Simulation summary

CoNi4Be8 in R-3m by r²SCAN, harmonic, at constant volume -> r²SCAN-calculated harmonic lattice heat capacity Cv at 298 K 240 J/(mol K)
ordered Sc1.5Al0.5N in P63/mmc, element: Al, at: M by r²SCAN, harmonic, at constant volume -> r²SCAN-calculated harmonic lattice heat capacity Cv at 298 K 60.3 J/(mol K)
Cd3SiO5 in P4/nmm by r²SCAN, harmonic, at constant volume -> r²SCAN-calculated harmonic lattice heat capacity Cv at 298 K 172.8 J/(mol K)
Ba3ZnSb2O9 in P63/mmc by r²SCAN, harmonic, at constant volume -> r²SCAN-calculated harmonic lattice heat capacity Cv at 298 K 306 J/(mol K)
Y3InN in Pm-3m by r²SCAN, harmonic, at constant volume -> r²SCAN-calculated harmonic lattice heat capacity Cv at 298 K 114.5 J/(mol K)
Ti4GeN3 in P63/mmc, element: Ge by r²SCAN, harmonic, at constant volume -> r²SCAN-calculated harmonic lattice heat capacity Cv at 298 K 154.4 J/(mol K)
Sr5Bi2Te2 in R3 by r²SCAN+rVV10, harmonic, at constant volume -> r²SCAN-calculated harmonic lattice heat capacity Cv at 298 K 220.5 J/(mol K)
Sc5Ti3N8 in R-3m, element: Ti by r²SCAN, harmonic, at constant volume -> r²SCAN-calculated harmonic lattice heat capacity Cv at 298 K 294 J/(mol K)
Fe3Rh4In in Im-3m by r²SCAN, harmonic, at constant volume -> r²SCAN-calculated harmonic lattice heat capacity Cv at 298 K 188.0 J/(mol K)
BaAu4Ga4 in I4/m, element: Ba by r²SCAN, harmonic, at constant volume -> r²SCAN-calculated harmonic lattice heat capacity Cv at 298 K 217.8 J/(mol K)
Ti2Ir4BeZn in R-3m, element: Zn by r²SCAN, harmonic, at constant volume -> r²SCAN-calculated harmonic lattice heat capacity Cv at 298 K 181.6 J/(mol K)
Rb3Se2S in P-62m by r²SCAN, harmonic, at constant volume -> r²SCAN-calculated harmonic lattice heat capacity Cv at 298 K 145.2 J/(mol K)
CuHgTeI in Pna21, element: Cu by r²SCAN, harmonic, at constant volume -> r²SCAN-calculated harmonic lattice heat capacity Cv at 298 K 97.6 J/(mol K)
half-Heusler TiPdSn in F-43m by r²SCAN, harmonic, at constant volume -> r²SCAN-calculated harmonic lattice heat capacity Cv at 298 K 70.5 J/(mol K)
ferroelectric orthorhombic zirconium dioxide (ZrO2) by r²SCAN, harmonic, at constant volume -> r²SCAN-calculated harmonic lattice heat capacity Cv at 298 K 56.4 J/(mol K) [measured: ZrO2 (monoclinic, P21/c): heat capacity = 56.04 J/(mol K) (298 K)]
RaSrGe in Pnma by r²SCAN, harmonic, at constant volume -> r²SCAN-calculated harmonic lattice heat capacity Cv at 298 K 73.5 J/(mol K)
YTa2N4 in Cmcm by r²SCAN, harmonic, at constant volume -> r²SCAN-calculated harmonic lattice heat capacity Cv at 298 K 131.6 J/(mol K)
MnGa3 in P42/mnm by r²SCAN, harmonic, at constant volume -> r²SCAN-calculated harmonic lattice heat capacity Cv at 298 K 93.6 J/(mol K)
Ba2Sb2O7 in Imma by r²SCAN, harmonic, at constant volume -> r²SCAN-calculated harmonic lattice heat capacity Cv at 298 K 218 J/(mol K)
BaPd2P2 in I4/mmm, element: Pd by r²SCAN, harmonic, at constant volume -> r²SCAN-calculated harmonic lattice heat capacity Cv at 298 K 118.5 J/(mol K)
double perovskite Ba2CaTeO6 by r²SCAN, harmonic, at constant volume -> r²SCAN-calculated harmonic lattice heat capacity Cv at 298 K 200 J/(mol K)
Cr2CoGa in Immm by r²SCAN, harmonic, at constant volume -> r²SCAN-calculated harmonic lattice heat capacity Cv at 298 K 91.2 J/(mol K)
Ti8OsCu2Te in C2/m, element: Cu by r²SCAN+rVV10, harmonic, at constant volume -> r²SCAN-calculated harmonic lattice heat capacity Cv at 298 K 276 J/(mol K)
AcAu5 in P6/mmm by r²SCAN, harmonic, at constant volume -> r²SCAN-calculated harmonic lattice heat capacity Cv at 298 K 147.6 J/(mol K)